Simulation summary

r²SCAN+rVV10 run on amorphous Zr72Si13Ti10Al5 oxide (remark: a learned potential made the glass) finished: dens. = 4.895 g/cc, Young's modulus (Y) = 125.929 GPa, avg. CN of cations = 6.035, average nearest-neighbor bond length = 2.064 angstrom, formation energy = -3.498 eV per atom
DFT (PBEsol) run on VCu5 in Cmmm (remark: not the ground state) finished: crystallographic density Dx = 8.622 g/cc, average distance from each atom to its closest neighbor = 2.519 angstrom, lattice parameter a = 3.697 angstrom, unit-cell parameter b = 10.67 angstrom, cell parameter along the c axis = 3.601 angstrom, mean distance between the copper site and the 12 closest atoms = 2.557 angstrom
r2SCAN meta-GGA run on UCo2 in Fd-3m finished: crystallographic density Dx = 14.50 g/cc, decomposition energy ΔEd (compound minus competing phases) = 10 meV/atom, E_coh = 5.06 eV per atom, DOS at the Fermi level = 0.85 per eV per atom [observed: density 13.83 g/cm³ (C15)]
r2SCAN meta-GGA run on Hf8ON2 in C2/m finished: crystallographic density Dx = 13.32 g/cc, decomposition energy ΔEd (compound minus competing phases) = 28 meV/atom, E_coh = 7.08 eV per atom, DOS at the Fermi level = 0.43 per eV per atom
r²SCAN+rVV10 run on melt-quenched amorphous Te0.42Ge0.34Se0.24 (remark: a learned potential made the glass) finished: dens. = 5.027 g/cc, Young's modulus (Y) = 20.545 GPa, mean coordination number = 2.700, average nearest-neighbor bond length = 2.559 angstrom, formation energy = -0.036 eV per atom
r²SCAN+D4 run on laitakarite (Bi4Se3) in R-3m finished: crystallographic density Dx = 8.22 g/cc, decomposition energy ΔEd (compound minus competing phases) = 6 meV/atom, DOS at the Fermi level = 0.05 per eV per atom
HSE06 hybrid DFT run on ZrPtGe in Pnma, no spin finished: crystallographic density Dx = 11.69 g/cc
r²SCAN+U run on Fe3O5 in P2_1/c finished: crystallographic density Dx = 4.11 g/cc, decomposition energy ΔEd (compound minus competing phases) = 133 meV/atom
r2SCAN meta-GGA run on ScRh3Ge in Pnma finished: crystallographic density Dx = 9.28 g/cc, E_coh = 5.56 eV per atom, DOS at the Fermi level = 0.58 per eV per atom
r2SCAN meta-GGA run on Sn2Si2CGe3 in Amm2 finished: crystallographic density Dx = 4.972 g/cc, average distance from each atom to its closest neighbor = 2.293 angstrom, lattice parameter a = 3.901 angstrom, unit-cell parameter b = 7.935 angstrom, cell parameter along the c axis = 11.30 angstrom, mean Si NN distance = 2.334 angstrom
r²SCAN+U run on GaTi3O6 in P6_3/mcm finished: crystallographic density Dx = 3.53 g/cc, decomposition energy ΔEd (compound minus competing phases) = 232 meV/atom
r²SCAN+rVV10 run on melt-quenched amorphous In0.37Hf0.25Ga0.2Zn0.18O1.54 (remark: a learned potential made the glass) finished: mass density ρm = 7.09 g/cc
r2SCAN meta-GGA run on Sr2PtZn4Ga3 in P-4m2 finished: crystallographic density Dx = 7.00 g/cc
r2SCAN meta-GGA run on La6PdZn2 in P-62m finished: crystallographic density Dx = 6.75 g/cc
r²SCAN+rVV10 run on melt-quenched amorphous Ge0.39Se0.24Sb0.21S0.16 (remark: a learned potential made the glass) finished: dens. = 4.826 g/cc, Young's modulus (Y) = 35.001 GPa, mean coordination number = 3.003, average nearest-neighbor bond length = 2.515 angstrom, formation energy = -0.078 eV per atom
r2SCAN meta-GGA run on Ti5Mo3 in C2/m finished: crystallographic density Dx = 6.71 g/cc, decomposition energy ΔEd (compound minus competing phases) = 30 meV/atom, E_coh = 5.10 eV per atom, DOS at the Fermi level = 1.12 per eV per atom
r2SCAN meta-GGA run on GdZnIn in P6_3/mmc finished: crystallographic density Dx = 8.15 g/cc
DFT (PBEsol) run on TiCo2Be in Fm-3m finished: crystallographic density Dx = 6.90 g/cc, decomposition energy ΔEd (compound minus competing phases) = -66 meV/atom, DOS at the Fermi level = 0.13 per eV per atom
HSE06 hybrid DFT run on InS in P41212 finished: crystallographic density Dx = 3.618 g/cc, average distance from each atom to its closest neighbor = 2.502 angstrom, lattice parameter a = 6.874 angstrom, cell parameter along the c axis = 11.41 angstrom, mean distance between the sulfur site and the 3 closest atoms = 2.517 angstrom [observed: InS (Pnnm): density 5.18 g/cm³]
rev-vdW-DF2 run on InWN2 in P-6m2 finished: crystallographic density Dx = 10.42 g/cc, decomposition energy ΔEd (compound minus competing phases) = 81 meV/atom, DOS at the Fermi level = 0.47 per eV per atom
r2SCAN meta-GGA run on Ir2Sn4GeSi in P2_1 finished: crystallographic density Dx = 9.61 g/cc, decomposition energy ΔEd (compound minus competing phases) = 116 meV/atom, E_coh = 4.66 eV per atom, DOS at the Fermi level = 0.32 per eV per atom
r2SCAN meta-GGA run on cubic antiperovskite lithium oxybromide finished: crystallographic density Dx = 3.14 g/cc, E_coh = 3.63 eV per atom
r²SCAN+rVV10 run on melt-quenched amorphous Te0.5Ge0.44As0.06 (remark: a learned potential made the glass) finished: mass density ρm = 5.47 g/cc
r2SCAN meta-GGA run on ZrIrSi in Pnma finished: crystallographic density Dx = 10.75 g/cc, decomposition energy ΔEd (compound minus competing phases) = -117 meV/atom, E_coh = 7.03 eV per atom, DOS at the Fermi level = 0.57 per eV per atom